pyrochlore yttrium dititanate | rVV10 | volume of the conventional unit cell: 1060 Å³ | number of atoms in the cell: 88 | volume per atom: 12.04 Å³
RhPt (R-3m) | PBEsol | unit-cell volume (hexagonal axes, Z = 3): 85.58 Å³
Au2Ge (Fm-3m) | PET-OMat-S (machine-learned potential) | volume of the conventional unit cell (12 atoms): 242.8 Å³
ordered AlP0.4As0.6 (I-4m2) | PET-MAD-S 1.6 (machine-learned potential) | volume of the conventional unit cell: 438.8 Å³ | number of atoms in the cell: 20
calcium gold copper arsenide (Ca2AuCu4As3) (P-4m2) | PBEsol | cell volume: 173.3 Å³ | number of atoms in the cell: 10
InAl3P3Sb (Amm2) | PET-OMat-S (machine-learned potential) | conventional cell volume: 387.0 Å³ | number of atoms in the cell: 16 | volume per atom: 24.19 Å³
I1 N3 Na2 (P2_1/c) | r2SCAN+rVV10 | volume of the conventional unit cell: 241.3 Å³ | number of formula units Z: 2
NiRhAl3 (P3m1) | SevenNet-l3i5 (machine-learned potential) | unit-cell volume: 73.96 Å³ | number of formula units Z: 1 | volume per atom: 14.79 Å³
intermetallic Mo2Mn (I4/mmm) | MACE-MPA-0 (machine-learned potential) (remark: not the ground state) | conventional cell volume: 87.44 Å³ | number of formula units Z: 2
Al3 In1 P2 Sb2 (C2) | r²SCAN | unit cell volume: 412.5 Å³ | number of atoms in the cell: 16
rubidium silver carbide (RbAgC2) (P4/mmm) | optB88-vdW | cell volume V (4 atoms): 106.6 Å³
SnGeSb2 (R3m) | PBE | cell volume (hexagonal axes): 403.0 Å³ | number of formula units Z: 3
intermetallic VCoRh (I4mm) | r²SCAN | unit-cell volume (Z = 2): 76.44 Å³
Cd1 Mo1 O6 Te1 (P-42_1m) | r2SCAN+D3(BJ)-ATM | cell volume: 251.2 Å³ | number of formula units Z: 2
ruthenium iron carbide (RuFe3C4) (R3) | LDA | unit-cell volume (hexagonal axes): 206.0 Å³ | number of atoms in the cell: 24
rubidium mercury neptunium bromide (Rb2HgNpBr6) (R3) | r2SCAN+U | cell volume V (hexagonal axes, 30 atoms): 1361 Å³
rocksalt zirconium mononitride | AM05 | cell volume V: 94.18 Å³ | number of atoms in the cell: 8
caesium tantalate (Cmmm) | SevenNet-0+D3(BJ) (machine-learned potential) | unit cell volume: 299.7 Å³ | number of formula units Z: 4
tantalum niobium antimonide (TaNb2Sb3) (Imm2) | MACE-MPA-0 (machine-learned potential) | unit cell volume (Z = 4): 516.2 Å³
intermetallic La4RhLi2In (R-3m) | PBEsol | cell volume V (hexagonal axes): 627.1 Å³ | number of atoms in the cell: 24 | volume per atom: 26.13 Å³
LaTe3 (Cmcm) | PBE0 | unit cell volume (Z = 4): 531.5 Å³
Ba3 O9 Pb2 Sb1 (P-1) | r²SCAN | unit cell volume (Z = 2): 466.8 Å³ | volume per atom: 15.56 Å³
calcium aluminum zirconium oxide (CaAl2ZrO6) (R32) | PBEsol | volume of the unit cell (hexagonal axes, 30 atoms): 294.1 Å³
L12 PtPd3 | LDA | unit cell volume (Z = 1): 57.09 Å³